Nb2Fe3Sn2 in R3m by DFT-HSE06 → unit cell volume (hexagonal axes, Z = 3) 319.9 Å³, volume per atom 15.23 Å³
LaNiAl2 in Cmmm by SevenNet-l3i5 (machine-learned potential) → unit cell volume (Z = 4) 325.3 Å³
BaCuFeO₃ in Pna2₁ by r2SCAN+U → unit cell volume (Z = 4) 437.5 Å³, volume per atom 18.23 Å³
CaTiN₂ in P4/nmm by DFT-r2SCAN → unit cell volume 107.5 Å³, number of formula units Z 2, volume per atom 13.44 Å³
Bi4O7 in P-1 by r2SCAN+rVV10 → unit cell volume (22 atoms) 337.9 Å³
Ba₃Mg₂Zn₄ in C2/m by DFT-r2SCAN → unit cell volume (Z = 2) 556.9 Å³
Sr2Pd3 in Immm by DFT-r2SCAN → unit cell volume 233.5 Å³, number of formula units Z 2, volume per atom 23.35 Å³
GePbC₂ in P6̄m2 by rVV10 → unit cell volume 75.99 Å³, number of atoms in the cell 4